Computed values

| Formula | Space group | System | Theory | Remark | Result |
|---|---|---|---|---|---|
| CsRb2Au3Bi2 | R-3m | - | PET-OMAD-S+D3(BJ) (machine-learned potential) | - | formation energy -0.30 eV per atom |
| Ca2Zn2Al3 | C2/m | - | r2SCAN meta-GGA | - | abs. cross section per particle volume (small sphere in water, 400–700 nm) 14 μm²/μm³; abs. cross section per particle volume (small sphere in water, 700–1350 nm) 5.1 μm²/μm³ |
| Ga3Ta2Zr3 | P6_3/mcm, #193 | - | r2SCAN meta-GGA | - | electric field gradient V_zz at Zr -5.35 ×10²¹ V/m²; η of the EFG at Zr 0.41; magnitude of C_Q(Zr) 22.8 MHz; highest Zr NQR frequency 6.62 MHz; electric field gradient V_zz at Ta -14.2 ×10²¹ V/m²; η of the EFG at Ta 0.00 |
| Ir3MgSb3Ta2 | Cc, #9 | vacancy on the Sb sublattice, site 4a at 0.24 0.08 0.76 | r²SCAN with HSE06 band edges | further charges may be stable | E_ZPL (hole capture, initial charge -2) 0.97 eV; E_rel (h⁺ capture at q = -2) 0.11 eV; avg. phonon energy (h⁺ capture at q = -2) 16 meV; lower-bound estimate of the Huang–Rhys parameter S for hole trapping in charge state -2 6.5; ΔE_b (classical, nonradiative hole capture, q = -2) 1.72 eV; peak emission energy E_em for hole capture at charge -2 (if radiative) 0.86 eV |
| Co4Si4Zr3 | Immm, #71 | - | r2SCAN meta-GGA | the magnetic order is undecided | magnetic moment 0.18 Bohr magnetons per atom |
| CaO5Sn2 | Cmcm, #63 | - | HSE06 hybrid DFT | - | theoretical minimum direct band gap 3.30 eV; theoretical E_g (with SOC) 3.24 eV; theoretical minimum direct band gap with spin-orbit coupling 3.30 eV |
| modified-fluorite O2Ru | - | - | r2SCAN meta-GGA | - | magnetic moment 0.00 Bohr magnetons per atom |
| RuSi4P4 | P1 | Si vacancy, site 1a at 0.84 0.97 0.69, in the growth that favours it most | r²SCAN with HSE06 band edges | further charges may be stable | E_f(q = 0, E_F = E_VBM) 3.10 eV; E_f(q = -1, E_F = E_VBM) 4.26 eV; E_f(q = -2, E_F = E_VBM) 5.92 eV; E_f(q = -3, E_F = E_VBM) 7.98 eV; E_f(q = -4, E_F = E_VBM) 10.77 eV |
| C2O4Sn | C2/c, #15 | -0.5% biaxial strain in the (001) plane | rev-vdW-DF2 | - | strain energy 0.157 meV atom⁻¹; direction-averaged in-plane stress σ_ip (positive for tension) -0.246 GPa |
| film of NbSb2(20-1) on cubic BN(110) | - | - | r²SCAN+rVV10 | this method failed a lab check: work of separation | ideal work of separation (W_sep) 0.45 J m⁻² |
| CuV2O6 | P-1 | start: r²SCAN | G0W0 from r²SCAN | - | G0W0 quasiparticle band gap (r2SCAN starting point) 2.72 eV; minimum spin-conserving direct band gap (r2SCAN+G0W0) 2.80 eV; splitting between majority- and minority-spin conduction band minima in r²SCAN-based G0W0 0.00 eV; valence band edge spin splitting (G0W0 on r2SCAN) 0.00 eV |
| CsK2O | P-1, #2 | - | r²SCAN+rVV10 | - | elastic constant C44 0.5 GPa; elastic constant C55 0.6 GPa; elastic constant C66 4.8 GPa; elastic constant C14 -0.1 GPa; elastic constant C15 0.0 GPa; elastic constant C16 0.2 GPa |
| C2Co4CuFeSc2 | I4/mmm, #139 | at 4 GPa | GGA-PBEsol | - | mean atomic volume 10.7 Å³ per atom |
| MgHgSi2As4 | I-4 | - | r²SCAN + spin-orbit coupling | - | r2SCAN band gap with spin-orbit coupling 1.08 eV |
| (211) Ga2GeS surface | I-42d, #122 | - | r2SCAN meta-GGA | - | specific surface energy 0.70 J m⁻² |
| 1L-GeI2/1L-SnSe2 | - | - | HSE06 with r²SCAN's spin-orbit shift | - | theoretical E_g(bottom layer) 1.45 eV; theoretical E_g(top layer) 2.66 eV |
| Ca3N2 | C2/m | - | r2SCAN meta-GGA | - | K_0 75 GPa |
| Br2FLa2N | Ibam, #72 | vacancy on the F sublattice, in the growth that favours it most | r²SCAN with HSE06 band edges | - | ΔH_f (E_F = E_VBM + E_g/2) -0.38 eV |
| MgNdNi4 | F-43m, #216 | - | r2SCAN meta-GGA | - | shortest Ni–Ni distance 2.45 angstrom; nearest-neighbour Mg–Ni distance 2.91 angstrom; nearest-neighbour Nd–Ni distance 2.92 angstrom |
| Ta2V3W | R-3m, #166 | -1% biaxial strain in the (11-20) plane | HSE06 hybrid DFT | - | mean atomic volume 15.2 Å³ per atom |
| CoMn3Ti4 | Pmmm, #47 | - | r2SCAN meta-GGA | - | ε′(633 nm) 3.2; imaginary part of the dielectric function at 633 nm 19 |
| HfMg3Ni8 | R3m, #160 | - | r2SCAN meta-GGA | - | N(E_F) including spin-orbit coupling 0.77 per eV per atom; cohesive energy E_c including the spin-orbit interaction 4.24 eV per atom |
| AgO8ScW2 | C2/c, #15 | - | HSE06 hybrid DFT | - | theoretical band gap E_g 3.33 eV |
| C4H2N2O4 | P212121 | - | r²SCAN+rVV10 | - | mean Bader atomic volume of carbon 4.9 Å3; mean Bader atomic volume of hydrogen 2.7 Å3; mean Bader atomic volume of oxygen 15.9 Å3; mean Bader atomic volume of nitrogen 12.8 Å3 |
| Cs3F6PTe | P4/mbm, #127 | - | r²SCAN+rVV10 | - | mean atomic volume 29.1 Å³ per atom |
| HgS2Ta | R-3m, #166 | - | r²SCAN+rVV10 | - | electronic density of states at the Fermi level N(E_F) 0.41 per eV per atom |
| Co4FePt8 | C2/m, #12 | at 8 GPa | HSE06 hybrid DFT | - | density of states N(E) averaged over approximately E_F ± 0.4 eV 0.397 states/eV per atom; spin polarization near the Fermi level -30.05 %; largest on-site spin moment 3.653 μB |
| orthorhombic RuTe2 | - | free carriers (electrons) | r²SCAN + spin-orbit coupling | The undoped crystal's own electrons and holes change the coefficient by 10 μV/K or more up to 10¹⁹ per cm³ at 600 K and up to 10¹⁹ at 900 K, and the second set's often at heavier doping and lower temperature too. Those values, of which some even have their sign reversed, hang on the gap, and on giving electrons and holes the same relaxation time. r2SCAN usually makes a gap too narrow. HSE06 gives these bands a gap of 0.97 eV | Seebeck coefficient α for a doping density of 1e+18/cm³ at 900 K 15 μV/K; Seebeck coefficient α for a doping density of 1e+19/cm³ at 900 K -200 μV/K; Seebeck coefficient α for a doping density of 1e+20/cm³ at 900 K -336 μV/K; Seebeck coefficient α for a doping density of 1e+21/cm³ at 900 K -177 μV/K |
| (102) NiP4Si3 surface | I-42m, #121 | no spin | r2SCAN meta-GGA | - | workfunction 4.83 eV |
| BaNd2Sc2O7 | P42/mnm | at 600 K | r2SCAN meta-GGA | - | wavenumber below which modes carry 50% of the heat in a polycrystal with 100 nm grains 56 cm-1; wavenumber below which modes carry 90% of the heat in a polycrystal with 100 nm grains 292 cm-1 |
| glassy Si30.6Zr5.8O45.2N18.4 | - | - | r²SCAN+rVV10 | a learned potential made the glass | high-frequency dielectric constant ε_∞ 3.07; ε_static 7.45 |
| BaCuSe2TeY | Cmcm, #63 | p-type carriers | r²SCAN + spin-orbit coupling | The undoped crystal's own electrons and holes change the coefficient by 10 μV/K or more up to 10¹⁸ per cm³ at 900 K, and the second set's often at heavier doping and lower temperature too. Those values hang on the gap, and on giving electrons and holes the same relaxation time. r2SCAN usually makes a gap too narrow. HSE06 gives these bands a gap of 1.32 eV | maximum S²σ/τ at 300 K 4.4 ×10¹⁰ W/(m K² s); maximum S²σ/τ at 600 K 12 ×10¹⁰ W/(m K² s); maximum S²σ/τ at 900 K 21 ×10¹⁰ W/(m K² s) |